DFT results

Formula & Space group & Case & Theory & Remark & Result & lab value \\
\hline
tin monoxide & Pca2$_{1}$ & - & r²SCAN+SOC & - & σ$_{a}$/τ (undoped, 900 K) 6.6e-05 ×10¹⁸ per Ω m s; relaxation-time-normalized electrical conductivity of the undoped crystal parallel to the b axis at 900 K 0.00011 ×10¹⁸ per Ω m s; intrinsic electrical conductivity in the c direction divided by the relaxation time at 900 K 9.3e-05 ×10¹⁸ per Ω m s & - \\
NaPb$_{2}$BiBr$_{8}$ & P2/m & - & HSE06 & - & calculated band gap 3.2 eV & - \\
Au (110)–1L α-In$_{2}$Se$_{3}$ (octahedral In down) interface & - & - & r²SCAN+rVV10 with HSE06 band edges & this method failed a lab check: a barrier's change between two contacts, against spectra & E$_{c}$ − E$_{F}$ at the interface -0.473 eV; E$_{F}$ − E$_{v}$ at the interface 2.01 eV & - \\
Hf$_{3}$Zr in contact with a-HfSiO$_{4}$ & - & - & r²SCAN with HSE06 band edges & a learned potential made the glass; doubtful & E$_{F}$ − E$_{v}$ at the interface 4.683 eV & - \\
rhombohedral Ti$_{2}$O$_{3}$ (0001) covered by cubic Al (111) & - & - & r²SCAN+rVV10 & - & shortest film–substrate distance 2.67 Å & - \\
ThZr$_{2}$Se$_{3}$S$_{3}$ & P31m & - & HSE06 & - & calculated minimum direct energy gap 2.35 eV; calculated E$_{g}$^SOC 1.93 eV & - \\
Tl$_{3}$Bi$_{2}$InS$_{6}$ & C2/m & - & r²SCAN+rVV10 & - & nearest-neighbour In–S distance 2.65 Å; nearest-neighbour Bi–S distance 2.82 Å; nearest-neighbour Tl–S distance 3.14 Å & - \\
ordered Ga$_{0.25}$Al$_{0.75}$N & P3m1 & -0.75% uniaxial strain along [0001] & r²SCAN & - & strain energy per atom 0.720 meV per atom; longitudinal stress in uniaxial tension (+) or compression (−) -2.659 GPa & - \\
C$_{14}$H$_{11}$N$_{3}$O$_{5}$ & P-1 & - & r²SCAN+rVV10 & - & nearest-neighbour C–H distance 1.08 Å; nearest-neighbour C–O distance 1.22 Å; nearest-neighbour O–N distance 1.22 Å; shortest C–C bond length 1.38 Å; nearest-neighbour C–N distance 1.40 Å & - \\
MgB$_{2}$GeN$_{4}$ & I-42m & - & SG4 & - & lowest Γ-point phonon frequency excluding acoustic modes (imaginary reported as negative) 312.3 cm^-1; mean high-frequency relative permittivity 5.414; orientationally averaged refractive index in the long-wavelength limit 2.327; birefringence n$_{∥}$ − n$_{⊥}$ relative to the optic axis 0.098 & - \\
Ir2AuB2 & I4/mmm & - & r²SCAN & metallic, and in good metals electrons carry most of the heat & ratio of bulk modulus to shear modulus 2.36; longitudinal sound velocity 4.61 km/s; shear wave velocity 2.40 km/s; average speed of sound 2.68 km/s; T$_{D}$ 348 K; minimum lattice thermal conductivity κ$_{min}$ 0.99 W m⁻¹ K⁻¹ & - \\
FrCu$_{3}$S$_{2}$ & P-3m1 & - & BLYP+D4+SOC & - & lowest Γ-point phonon frequency excluding acoustic modes (imaginary reported as negative) 55.01 cm^-1 & - \\
silica & I-42d & - & PBE0 & - & calculated band gap 8.2 eV & SiO2 (phase not stated): band gap = 9.0 eV (indirect) \\
TlDySe$_{2}$ & R-3m & substitutional lead on the thallium site (PbTl) & r²SCAN+rVV10 with HSE06 band edges & further charges may be stable & zero-phonon line (ZPL) for hole capture at q = 0 1.21 eV; lattice reorganization energy λ (h⁺ capture, initial q = 0) 0.61 eV; mean phonon energy ħω for hole capture at q = 0 10 meV; lower bound on the Huang–Rhys factor S for hole capture in charge state 0 59.3; classical NMP hole-capture barrier (initial charge state 0) 0.15 eV; luminescence band maximum for radiative capture of a hole by the defect with charge 0 0.60 eV & - \\
C5H4AgF3N2O3S & C2/c & - & r²SCAN+rVV10 & - & rate of change of the band gap with pressure 34.9 meV/GPa; calculated volume deformation potential of the band gap a$_{V}$ -0.50 eV; calculated rate of change of the minimum vertical gap with the natural logarithm of volume -0.50 eV; bulk modulus 14.2 GPa & - \\
CuAuAl & C2/m & - & r²SCAN & - & average Bader charge of Cu -0.03 e; average Bader charge of Au -1.86 e; average Bader charge of Al 1.89 e & - \\
C$_{32}$H$_{34}$N$_{2}$O$_{2}$S$_{2}$ & P-1 & at 3 GPa & rVV10 & - & calculated band gap 0.7 eV & - \\
scandium tellurite & P6$_{3}$/m & at 600 K & r²SCAN & - & median speed of the phonons responsible for heat conduction along the easiest heat-flow direction 1.9 km/s; median phonon scattering time for heat-carrying modes in the direction of best heat conduction 3.3 ps & - \\
SnMoO$_{4}$ & I4$_{1}$md & at 300 K & r²SCAN & - & median phonon mean free path for heat conduction 84 nm; median speed of heat-carrying phonons 3.8 km/s; median phonon lifetime (heat-carrying modes) 21 ps & - \\
MgIrP & P21/c & - & r²SCAN & - & atomic volume 15 Å³ per atom & - \\
CdIn4P4Se & R3m & - & r²SCAN+rVV10 and r²SCAN & - & Froehlich coupling parameter of the electron polaron 0.149; electron polaron binding energy E$_{p}$ 5.5 meV; polaronic electron mass 0.080 m_0; Fröhlich polaron coupling constant for holes 0.407; hole-polaron binding energy E$_{b}$ 15 meV; polaron-renormalized hole effective mass 0.72 m_0 & - \\
AgAu$_{2}$ & P-3m1 & - & r²SCAN & - & ρλ along the worst axis 9.72 ×10⁻¹⁶ Ω m² & - \\
CaTi(BO$_{3}$)$_{2}$ & R-3 & - & r²SCAN & - & oxygen electric field gradient (V$_{zz}$) 5.52 ×10²¹ V/m²; electric field gradient asymmetry η at the oxygen nucleus 0.93; magnitude of e²qQ/h at the O site 3.42 MHz; position of the highest-frequency peak in the oxygen NQR spectrum 0.914 MHz & - \\
Cu$_{4}$Au$_{4}$Zn$_{3}$ & Immm & - & r²SCAN & - & Cu-3d N(E$_{F}$) per eV per Cu atom 0.090; Au-5d N(E$_{F}$) per eV per Au atom 0.068; Zn-3d N(E$_{F}$) per eV per Zn atom 0.007 & - \\